DFT results

formula & symmetry & case & method & remark & result & experiment \\
\hline
ScTeI & Pmmn & - & hybrid DFT (HSE06) & - & calculated lowest direct bandgap 1.43 eV & - \\
β-silicon carbide & - & at 15 GPa & DFT-PBEsol & - & Poisson's ratio (Hill) 0.211; polycrystalline longitudinal sound velocity 12.58 km/s; polycrystalline shear wave velocity 7.616 km/s; ΘD (elastic) 1174 K & SiC (3C (β), F-43m) at ambient pressure: Poisson's ratio 0.14; SiC (3C, F-43m) at ambient pressure: Debye temperature 1200 K (300 K); SiC (cubic, F-43m) at ambient pressure: longitudinal speed of sound 11.2 km/s; SiC (phase not stated) at ambient pressure: transverse speed of sound 7485 m/s, or 7.485 km/s (ceramic) \\
Ba2 F2 Sb1 & I4/mmm, tetragonal & - & r2SCAN+rVV10, for the best-conducting or the mean polarisation & - & energy of the lowest-lying plasmon mode for the most conducting or the mean polarization 2.13 eV & - \\
intermetallic LiMgAg₃Al & I4/mmm, tetragonal & - & DFT (r2SCAN) & - & modulus of rigidity 32 GPa; tensile modulus 85 GPa & - \\
LiBH₄ (lithium borohydride) & I4̄, tetragonal & - & DFT-PBE & - & average volume per atom 8.7 Å³ per atom & - \\
KNbSe2 & P63/mmc & - & r2SCAN+rVV10 & - & E_f -1.20 eV per atom & - \\
PtTe & P63/mmc & on the lattice of ZrTe & DFT-PBEsol & - & ħω_p,ab 5.604 eV; direction-averaged resistivity scaling figure of merit (ρ0λ) 9.787 10⁻¹⁶ Ω m²; basal-plane resistivity scaling figure of merit (ρ0λ) 11.59 10⁻¹⁶ Ω m²; ρλ product along [001] 7.463 10⁻¹⁶ Ω m² & - \\
C (carbon) & Fd3̄m, cubic & +1.6% uniaxial strain along [001] & MEAM (force field) & - & lowest ω_opt(Γ) (< 0 if imaginary) 701.9 1/cm & - \\
TlYSe2 & I4/mcm & - & DFT-PBEsol & without LO-TO splitting & highest phonon wavenumber at q = 0 (without LO–TO splitting) 222 1/cm & - \\
antifluorite rubidium oxide & - & - & r2SCAN+rVV10 & - & density ρ 4.14 g/cm^3; energy above the lowest-energy combination of other phases -153 meV/atom; cohesive energy 2.63 eV per atom & density 4 g/cm³ (cubic, 298 K), cohesive energy 177.8 kcal/mol \\
I1 Nb1 O2 & P4mm, tetragonal & - & r2SCAN+rVV10 & - & lowest optic-mode frequency ω_opt,min -158 1/cm; maximum zone-center phonon frequency with LO-TO splitting 803 1/cm & - \\
CoPd₂F₆ (cobalt palladium fluoride) & P4₂/mnm, tetragonal & - & r2SCAN+U & - & maximum magnetic moment on an individual atom 2.61 μ_B; magnetization 0.00 T; magnetic energy difference ΔE = E_other − EFM (lowest-energy other order) -56 meV per magnetic atom & - \\
TaWGe₄ (tantalum tungsten germanide) & P4/mmm, tetragonal & - & DFT (r2SCAN) & - & E_f -0.01 eV per atom & - \\
HfZrS (hafnium zirconium sulfide) & P6̄m2, hexagonal & - & DFT-PBEsol & - & density ρ 8.66 g/cm^3; DOS at the Fermi level 0.38 per eV per atom & - \\
Si₂O₃(OH)₂·2H₂O & Cc, monoclinic & - & r2SCAN+rVV10 & - & density ρ 1.65 g/cm^3; energy above the lowest-energy combination of other phases 29 meV/atom; cohesive energy 4.74 eV per atom & - \\
CaScFeH₆ (calcium scandium iron hydride) & F4̄3m, cubic & - & DFT (r2SCAN) & - & E_f -0.49 eV per atom & - \\
nitratine (sodium nitrate) & R3̄c, rhombohedral & - & GLLB-SC & doubtful & direction-averaged hole mass mh (harmonic mean) 9.326 m_0 & - \\
Br1 N1 Sn1 & Pmmn, orthorhombic & - & r2SCAN+rVV10 with independent particles and r2SCAN+rVV10's gap & - & IPA optical dielectric constant 5.63; spread of the absorption onset energy E_onset between polarisations 0.89 eV & - \\
HfMoTi₂N₄ (hafnium molybdenum titanium nitride) & I4̄m2, tetragonal & - & DFT (r2SCAN) & - & average volume per atom 10.2 Å³ per atom & - \\
TlRhTe2 & P-3m1 & - & r2SCAN+rVV10 & - & net magnetization 0.00 μB per atom & - \\
GaS (gallium(II) sulfide) & R3̄m, rhombohedral & ultrathin sheet, 1 layer & r2SCAN+D3(BJ) & - & cleavage energy 0.27 J/m² & - \\
CsGaO₂ (cesium gallium oxide) & Cm, monoclinic & - & DFT (r2SCAN) & - & net magnetization 0.00 μB per atom & - \\
MoSi2C3 & P3m1 & - & r2SCAN+SOC & - & E_f 0.04 eV per atom & - \\
H1 Nb1 Te2 & R3m, rhombohedral & - & r2SCAN+rVV10 & - & net magnetization 0.00 μB per atom & - \\